CoPdGe2 [P2_1/m]
functional: r2SCAN
maximum local magnetic moment: 0.58 μB
net magnetization: 0.00 T
abs(P(EF)): 0.00 %
E(lowest non-FM order) − E(FM): -10.5 meV per magnetic atom

K2Mn3Cl8 [C2/m], at 300 K
functional: r2SCAN+U+rVV10
median free path ℓ of the phonons that carry heat: 18 nm
median velocity of the phonons responsible for heat conduction: 2.0 km s⁻¹
median lifetime of the phonons responsible for heat conduction: 7.6 ps

ordered CaGe0.75Si0.25 [Pmm2]
functional: r2SCAN
modulus of elasticity in shear: 39 GPa
elastic modulus: 94 GPa

SiC, diffusion of the Te_Si-V_Si complex, 4H, -2 charge state
functional: HSE06
remark: this method missed its lab check
diffusion barrier in the (0 0 1) plane: 4.61 eV

TmVO4 [I41/amd], holes
functional: r2SCAN with spin–orbit coupling
S (900 K, doping 1e+18 cm⁻³): 868 μV/K
S (900 K, doping 1e+19 cm⁻³): 670 μV/K
S (900 K, doping 1e+20 cm⁻³): 472 μV/K
S (900 K, doping 1e+21 cm⁻³): 278 μV/K

C49 zirconium disilicide (010) on top of tetragonal silver aluminum selenide (103)
functional: r2SCAN+rVV10
closest atomic contact across the interface: 2.50 Å
interface dipole potential step ΔV: -1.47 eV

monoclinic hafnium triselenide (001) deposited on orthorhombic magnesium germanium nitride (010)
functional: r2SCAN+rVV10 with HSE06 band edges
barrier height for holes going from HfSe3 to MgGeN2: 0.69 eV
barrier height for electrons going from MgGeN2 to HfSe3: -2.65 eV

YTa2N4 [Cmcm], interstitial Cl
functional: r2SCAN
remark: with one N atom pushed out of its site, with the framework broken
binding energy of an extra chlorine atom to the host lattice: -4.83 eV